Computed values

Within r²SCAN+rVV10, CsSrBr3 [Pnma] is found to have a unit-cell volume (20 atoms) of 796.2 Å³.
Within DFT (PBEsol), Ba4P2IBr [P2/m] is found to have a unit-cell volume of 302.1 Å³ and a number of formula units Z of 1.
Within r²SCAN+U, triclinic ScMo7(P2O7)8 [No. 2] is found to have a unit-cell volume of 1046 Å³, a number of atoms in the cell of 80 and a volume per atom of 13.07 Å³.
Within DFT (PBEsol), tetragonal Ba4Zr3TiO12 [No. 123] is found to have a unit-cell volume (20 atoms) of 282.8 Å³ and a volume per atom of 14.14 Å³.